Calculated properties

| compound | symmetry | case | functional | remark | result |
|---|---|---|---|---|---|
| Ca2Al2O5 | Fmmm, orthorhombic | hole transport | HSE06 with spin–orbit coupling | - | thermoelectric power at 600 K and a carrier density of 1e+18 cm⁻³ 646 uV/K; thermoelectric power at 600 K and a carrier density of 1e+19 cm⁻³ 447 uV/K; thermoelectric power at 600 K and a carrier density of 1e+20 cm⁻³ 249 uV/K; thermoelectric power at 600 K and a carrier density of 1e+21 cm⁻³ 70 uV/K |
| Ba4Hf3S10 | I4/mmm | electrons | HSE06 with spin–orbit coupling | - | thermoelectric power at 600 K and a carrier density of 1e+18 cm⁻³ -498 uV/K; thermoelectric power at 600 K and a carrier density of 1e+19 cm⁻³ -301 uV/K; thermoelectric power at 600 K and a carrier density of 1e+20 cm⁻³ -117 uV/K |
| Cu2CdO4 | I41/a | holes | r²SCAN with spin–orbit coupling | The undoped crystal's own electrons and holes change the coefficient by 10 μV/K or more up to 10¹⁹ per cm³ at 600 K and up to 10²⁰ at 900 K, and the second set's often at heavier doping and lower temperature too. Those values, of which some even have their sign reversed, hang on the gap, and on giving electrons and holes the same relaxation time. r2SCAN usually makes a gap too narrow. HSE06 gives these bands a gap of 1.76 eV | thermoelectric power at 600 K and a carrier density of 1e+18 cm⁻³ -83 uV/K; thermoelectric power at 600 K and a carrier density of 1e+19 cm⁻³ 486 uV/K; thermoelectric power at 600 K and a carrier density of 1e+20 cm⁻³ 359 uV/K; thermoelectric power at 600 K and a carrier density of 1e+21 cm⁻³ 175 uV/K |
| Pb2ZrTiO6 | R3m, rhombohedral | hole transport | r²SCAN with spin–orbit coupling | - | thermoelectric power at 600 K and a carrier density of 1e+18 cm⁻³ 656 uV/K; thermoelectric power at 600 K and a carrier density of 1e+19 cm⁻³ 458 uV/K; thermoelectric power at 600 K and a carrier density of 1e+20 cm⁻³ 263 uV/K; thermoelectric power at 600 K and a carrier density of 1e+21 cm⁻³ 96 uV/K |
| rosenhahnite (Ca3Si3O8(OH)2) | - | n-type carriers | r²SCAN with spin–orbit coupling | - | thermoelectric power at 600 K and a carrier density of 1e+18 cm⁻³ -491 uV/K; thermoelectric power at 600 K and a carrier density of 1e+19 cm⁻³ -295 uV/K; thermoelectric power at 600 K and a carrier density of 1e+20 cm⁻³ -122 uV/K |
| tetragonal BaO2 | I4/mmm, tetragonal | hole transport | HSE06 with spin–orbit coupling | - | thermoelectric power at 600 K and a carrier density of 1e+18 cm⁻³ 840 uV/K; thermoelectric power at 600 K and a carrier density of 1e+19 cm⁻³ 642 uV/K; thermoelectric power at 600 K and a carrier density of 1e+20 cm⁻³ 445 uV/K; thermoelectric power at 600 K and a carrier density of 1e+21 cm⁻³ 257 uV/K |
| ZrOsSi | Pnma, orthorhombic | n-type carriers | HSE06 with spin–orbit coupling | - | thermoelectric power at 600 K and a carrier density of 1e+18 cm⁻³ 24 uV/K; thermoelectric power at 600 K and a carrier density of 1e+19 cm⁻³ 8 uV/K; thermoelectric power at 600 K and a carrier density of 1e+20 cm⁻³ -137 uV/K; thermoelectric power at 600 K and a carrier density of 1e+21 cm⁻³ -150 uV/K |
| Ba2Mg2P3 | C2/m, monoclinic | n-type carriers | r²SCAN with spin–orbit coupling | The undoped crystal's own electrons and holes change the coefficient by 10 μV/K or more up to 10¹⁸ per cm³ at 600 K and up to 10¹⁹ at 900 K, and the second set's often at heavier doping and lower temperature too. Those values hang on the gap, and on giving electrons and holes the same relaxation time. r2SCAN usually makes a gap too narrow. HSE06 gives these bands a gap of 0.94 eV | thermoelectric power at 600 K and a carrier density of 1e+18 cm⁻³ -486 uV/K; thermoelectric power at 600 K and a carrier density of 1e+19 cm⁻³ -397 uV/K; thermoelectric power at 600 K and a carrier density of 1e+20 cm⁻³ -202 uV/K; thermoelectric power at 600 K and a carrier density of 1e+21 cm⁻³ -39 uV/K |